First-principles data

indium gallium selenide In5GaSe6 (Cm, No. 8), 2D form, thickness 1 layer / SevenNet-l3i5+D3(BJ) (machine-learned potential) / cleavage energy 0.28 J/m2